Simulation summary

[HSE] CaHfN2 in No. 227: theoretical bandgap = 1.25 eV
[r2SCAN+rVV10] Ag2HgGeTe2Se2 in No. 5, (100)-oriented surface, outermost layer Ag, subsurface Te: specific surface energy = 0.33 J m⁻²
[OFR2] Fe5Al3 in No. 229: formation energy = -0.22 eV atom⁻¹
[r²SCAN] ThPaO4 in R-3m: total DOS at the Fermi energy calculated with SOC = 0.36 per eV per atom
[r2SCAN + spin-orbit coupling] Ti3Fe8Al in No. 156: net spin magnetization = 1.04 T
[r2SCAN+rVV10] Sn2SBrCl in No. 13: Sn–Cl nearest-neighbor distance = 2.62 Å, Sn–S nearest-neighbor distance = 2.63 Å, Sn–Br nearest-neighbor distance = 3.15 Å
[r²SCAN] ScPd15Zn4 in No. 123: ħω_p (intraband, unscreened) = 4.38 eV, smallest principal Drude plasma energy ħω_p = 3.76 eV, plasmonic quality factor −ε1/ε2 at 633 nm = 0.18, opaque-surface solar absorptance α_sol = 34 %, visible light transmittance of a 10 nm film = 23 %, spectral width of the indefinite-permittivity range = 0.00 eV
[r2SCAN+rVV10] Th2H2SeS2 in No. 166: average volume per atom = 20.5 Å3/atom
[r²SCAN] Fe5Ni7 in No. 12: rigidity modulus = 67 GPa, Young's modulus = 179 GPa
[r²SCAN] BaZn3P3 in No. 223: Vzz(Ba) = 0.00 ×10²¹ V/m², Vzz(Zn) = -2.97 ×10²¹ V/m², η of the EFG at Zn = 0.00, Zn quadrupolar coupling constant CQ (absolute value) = 8.77 MHz, frequency of the uppermost Zn NQR line = 2.63 MHz, Vzz(P) = 4.23 ×10²¹ V/m²
[r²SCAN] W3Ge in No. 223: near-Fermi-level density of states (DOS, window half-width ≈ 0.4 eV) = 0.443 states/eV per atom
[r²SCAN] Fe5Rh3 in Im-3m: total magnetic moment per atom = 2.31 μ_B/atom
[r2SCAN+rVV10] Ga–Se–S glass (9 at.% Ga, 82 at.% Se and 9 at.% S) (remark: a learned potential made the glass; its conductivities tend to be high): κ_min (Cahill-Pohl, 300 K) = 0.26 W/m-K, Cahill-Pohl minimum thermal conductivity at high temperature = 0.26 W/m-K, longitudinal elastic wave speed = 2.15 km/s, S-wave velocity = 1.16 km/s
[r²SCAN] SrLa3SbSe4 in No. 8: calculated density = 4.95 g cm⁻³, E_hull (compound itself excluded from the hull) = 67 meV/atom, cohesion energy = 5.03 eV atom⁻¹
[r2SCAN+rVV10] Mg26BeO27 in No. 225: rigidity modulus = 135 GPa, Young's modulus = 321 GPa
[r²SCAN] Hf2Ag3In2 in No. 12: Vzz(Hf) = 10.6 ×10²¹ V/m², η of the EFG at Hf = 0.74, Hf quadrupolar coupling constant CQ (absolute value) = 865 MHz, frequency of the uppermost Hf NQR line = 175 MHz, Vzz(In) = 5.53 ×10²¹ V/m², η of the EFG at In = 0.43
[Boltzmann equation in PET-MAD, on a structure that the potential relaxed and DFT didn't] Be4S5 in No. 15, temperature: 300: relative coherence contribution to the lattice thermal conductivity at 300 K (BTE, machine-learned potential) = 0.66 %, τ_4ph⁻¹/τ_tot⁻¹ for heat-carrying phonons at T = 300 K (machine-learned potential, Boltzmann equation) = 5.1 %, Λ50 at 300 K (phonon BTE, MLIP) = 84.2 nm, aa component of the lattice thermal conductivity tensor at 300 K (phonon Boltzmann equation, ML interatomic potential) = 56.39 W/m-K, phononic thermal conductivity κph parallel to the crystallographic b axis at 300 K from the BTE with a machine learning potential (MLP) = 54.30 W/m-K, lattice thermal conductivity κL in the c direction at 300 K from the phonon BTE with a machine learning interatomic potential = 35.54 W/m-K
[r2SCAN+rVV10] hafnium silicon oxide glass (Si/(Hf+Si) = 0.26) (remark: a learned potential made the glass): phonon heat capacity Cv(500 K) in the harmonic approximation = 0.377 J g⁻¹ K⁻¹, phonon heat capacity Cv(600 K) in the harmonic approximation = 0.393 J g⁻¹ K⁻¹
[r2SCAN+U] Ca2SnVO6 in No. 14: C46 = 5.1 GPa
[r2SCAN+rVV10] Y3Pt4Ga7 in No. 12, (001)-oriented surface: specific surface energy = 1.38 J m⁻²
[r2SCAN shifted to the HSE06 gap] Na4HfO4 in No. 2: direct absorption onset at α = 1 μm⁻¹ = 4.91 eV, theoretical excess of the optical onset over the energy gap = 0.49 eV, direct absorption onset at α = 10 μm⁻¹ = 5.87 eV, direct absorption coefficient at 589 nm = 0.00 per μm, photovoltaic efficiency limit of a 0.5 μm film from direct optical transitions = 0.0 %
[r2SCAN+U] Zn5FeScO8 in R3m: rigidity modulus = 52 GPa, Young's modulus = 141 GPa
[HSE06+D3] InSiTe3 in P-31m, sheet, 2 layers: conduction band minimum below the vacuum level = 4.33 eV
[r²SCAN] FePd0.5Ni0.5 in No. 123, randomly substituted solid solution: mixing enthalpy = 25.9 meV/atom, Ω (regular solution model) = 0.207 eV per shared site, total spin moment per atom = 1.76 μ_B/atom, calculated density = 9.20 g cm⁻³, relative excess volume V^E/V_Vegard = 0.9 %